Formula & Space group & Case & Method & Remark & Result \\
\hline
SrSnF$_{6}$ & R-3, rhombohedral & - & r²SCAN with spin–orbit coupling & - & spin-splitting energy ΔE (VB) 0.00 meV; spin-splitting coefficient α$_{VB}$ 0.00 eV Å; conduction-band spin splitting 0.00 meV; k-linear conduction-band spin-splitting coefficient 0.00 eV Å \\
Hf$_{2}$IrPdSi$_{2}$ & P2$_{1}$/c, monoclinic & m/n superlattice, m = 2, n = 2 & vdW-DF3-opt2 & doubtful: it includes the strain energy of another functional's geometry & enthalpy of formation -1.01 eV/atom \\
Ca$_{2}$TaSbO$_{7}$ & Imma, orthorhombic & - & r2SCAN & - & ρ 5.86 g/cc; formation energy with respect to competing phases 18 meV per atom; cohesive energy 5.97 eV/atom \\
ZnZrF$_{6}$ & R-3, rhombohedral & - & r2SCAN & - & volume 14.9 Å^3/atom \\
La$_{4}$Ti$_{3}$O$_{12}$ & R-3, rhombohedral & T = 600 K & r2SCAN & - & frequency at 50% cumulative lattice thermal conductivity 65 1/cm; frequency at 90% cumulative lattice thermal conductivity 326 1/cm \\
BiZnF5 & C2/c & electrons & r²SCAN with spin–orbit coupling & - & Seebeck coefficient S at T = 600 K and doping concentration 1e+18 cm⁻³ -669 uV/K; Seebeck coefficient S at T = 600 K and doping concentration 1e+19 cm⁻³ -471 uV/K; Seebeck coefficient S at T = 600 K and doping concentration 1e+20 cm⁻³ -276 uV/K; Seebeck coefficient S at T = 600 K and doping concentration 1e+21 cm⁻³ -102 uV/K \\
La2RuAuC & P4/mmm & - & r2SCAN & - & ε$_{2}$^inter(3 eV) 7.2; ε$_{2}$^inter(5 eV) 7.8 \\
Ba$_{3}$SiN$_{3}$ & Cmce, orthorhombic & - & r²SCAN+rVV10 & - & electric field gradient V$_{zz}$ at Si 2.54 ×10²¹ V/m²; electric field gradient asymmetry η at the silicon nucleus 0.55 \\
MgSe2O5 & Pbcn & O vacancy, site 8d at 0.19 0.21 0.16, in the growth that favours it most & r²SCAN with HSE06 band edges & further charges may be stable & formation energy with the Fermi level at midgap 1.40 eV \\
YAu5 & F-43m & - & r2SCAN & - & mean Bader basin volume V$_{Bader}$ of Y 15.1 Å^3; mean Bader basin volume V$_{Bader}$ of Au 20.3 Å^3 \\
orthorhombic Sr$_{3}$As$_{4}$(010)/rhombohedral RbSmO$_{2}$(0001) interface & - & - & r²SCAN+rVV10 with HSE06 band edges & 4f levels left out & valence-band offset (Sr$_{3}$As$_{4}$ minus RbSmO$_{2}$) -0.45 eV; conduction-band offset (Sr$_{3}$As$_{4}$ minus RbSmO$_{2}$) -4.21 eV \\
La$_{2}$Bi$_{4}$O$_{9}$ & C2, monoclinic & - & r2SCAN & - & energy above the ground-state hull 58 meV per atom; cohesive energy 4.92 eV/atom; ρ 8.25 g/cc; heat of formation with spin-orbit effects included -1.974 eV/atom \\